double perovskite Cs₂BiCuCl₆ by r2SCAN+rVV10 shifted to the HSE06 gap => long-wavelength index of refraction 2.12, high-frequency relative permittivity 4.48, n(589 nm) 2.28, photon energy at which the direct absorption coefficient reaches 1 μm⁻¹ 3.19 eV, calculated blueshift of the absorption onset from the bandgap 1.10 eV, photon energy at which the direct absorption coefficient reaches 10 μm⁻¹ 3.22 eV
Tl₃Ac₂NpS₆ in C2/m, No. 12 by r2SCAN+rVV10 shifted to the HSE06 gap => long-wavelength index of refraction 2.50, high-frequency relative permittivity 6.25, n(589 nm) 2.71, birefringence Δn at long wavelengths 0.062, photon energy at which the direct absorption coefficient reaches 1 μm⁻¹ 2.50 eV